DFT-PBE predicts that Na4WO5 [P-1] has a unit cell volume of 248.6 Å³ and a number of atoms in the cell of 20. r2SCAN+SOC predicts that Ga3P2Sb [P-4m2] has a unit-cell volume (12 atoms) of 274.5 Å³ and a volume per atom of 22.87 Å³. SevenNet-l3i5 (machine-learned potential) gives 2H-BaMnO₃ [P6₃/mmc, no. 194] (remark: not the ground state) a volume of the unit cell of 144.4 Å³ and a number of formula units Z of 2. GFN1-xTB (tight binding) predicts that ε-Ti₂N has a unit cell volume (6 atoms) of 73.93 Å³. DFT-r2SCAN predicts that Al1 Cu1 [P6₃/mmc, no. 194] has a cell volume V of 52.90 Å³ and a number of atoms in the cell of 4. r2SCANh gives Ag23 O32 P7 Pb1 Zn1 [P1, no. 1] a unit cell volume of 883.2 Å³ and a number of atoms in the cell of 64. DFT-r2SCAN predicts that Hf2 Mo1 Pt1 Si2 [Pmc2₁, no. 26] has a cell volume of 196.1 Å³, a number of atoms in the cell of 12 and a volume per atom of 16.34 Å³. DFT-r2SCAN predicts that Ba1 N4 P2 [P6₃22, no. 182] has a unit-cell volume (Z = 2) of 184.8 Å³ and a volume per atom of 13.20 Å³. DFT-r2SCAN predicts that B4 Rh8 Zn5 [Cmmm, no. 65] has a volume of the unit cell of 404.9 Å³ and a number of atoms in the cell of 34. N12 predicts that Fe10 Ge1 Si1 [C2/m, no. 12] has a unit cell volume (24 atoms) of 262.7 Å³. DFT-r2SCAN predicts that Cs2 Nd1 Np1 O6 [Fm3̄m, no. 225] has a unit cell volume (Z = 4) of 704.0 Å³. DFT-r2SCAN predicts that Ca1 Cd5 Se6 [C2/m, no. 12] has a cell volume of 566.1 Å³ and a number of formula units Z of 2. SCAN+rVV10 predicts that Ge2SSe [R-3m] has a unit-cell volume (hexagonal axes, 12 atoms) of 247.7 Å³. r2SCAN+D3(BJ) predicts that In1 S1 Si1 Te2 [C2, no. 5] has a unit cell volume (Z = 4) of 566.6 Å³ and a volume per atom of 28.33 Å³. DFT-r2SCAN predicts that As2 Ga2 Ge1 [R3m, no. 160] has a unit cell volume (hexagonal axes, 30 atoms) of 684.3 Å³. DFT-PBEsol gives Hg1 Ti1 [P4/nmm, no. 129] a cell volume V of 73.68 Å³ and a number of formula units Z of 2. DFT-r2SCAN gives altaite (PbTe) a volume of the unit cell of 277.4 Å³ and a number of formula units Z of 4. DFT-r2SCAN predicts that Ag1 Ba1 Cr1 O6 Te1 [R3, no. 146] has a volume of the conventional unit cell (hexagonal axes) of 367.8 Å³, a number of atoms in the cell of 30 and a volume per atom of 12.26 Å³. rev-vdW-DF2 predicts that Y2TeSe2 [Immm] has a cell volume of 314.9 Å³ and a number of atoms in the cell of 10. DFT-PBEsol predicts that Hf2 Te1 [C2/m, no. 12] has a unit cell volume (Z = 8) of 555.5 Å³ and a volume per atom of 23.15 Å³. HISS gives Ga2TaAsO8 [Cmmm] a cell volume V (Z = 2) of 239.3 Å³. r2SCAN+U gives Mn2 O4 Si1 [I4̄2d, no. 122] a conventional cell volume (28 atoms) of 345.8 Å³ and a volume per atom of 12.35 Å³. r2SCAN+rVV10 predicts that Cl3 K1 Rb1 Tl1 [P2₁/m, no. 11] has a unit cell volume (Z = 2) of 386.0 Å³ and a volume per atom of 32.17 Å³. DFT (LDA) gives SnZn3Te4 [P4/mmm] a unit cell volume of 194.9 Å³, a number of formula units Z of 1 and a volume per atom of 24.37 Å³. DFT-r2SCAN predicts that Nb1 Te4 V1 [P3̄m1, no. 164] has a unit cell volume (Z = 1) of 168.0 Å³ and a volume per atom of 28.00 Å³. SevenNet-0 (machine-learned potential) gives HfZr2TiS8 [P-4m2] a unit cell volume of 239.9 Å³ and a number of formula units Z of 1. r2SCAN+rVV10 gives Ta1 Te1 [P6̄m2, no. 187] a cell volume of 42.30 Å³ and a number of atoms in the cell of 2. DFT-r2SCAN predicts that BaGd2Si3O10 [P21/m] has a cell volume V of 444.5 Å³ and a number of atoms in the cell of 32. DFT-PBEsol predicts that Ca1 N1 O2 Ta1 [I4/mcm, no. 140] has a conventional cell volume (20 atoms) of 240.3 Å³. DFT-r2SCAN gives Be2 P3 Sb1 Sn2 [C2, no. 5] a unit cell volume of 347.5 Å³, a number of atoms in the cell of 16 and a volume per atom of 21.72 Å³. DFT-r2SCAN predicts that As1 Na1 Pt1 [Pnma, no. 62] has a unit cell volume of 220.1 Å³ and a number of formula units Z of 4. DFT-PBEsol predicts that Rh has a unit-cell volume (4 atoms) of 53.75 Å³.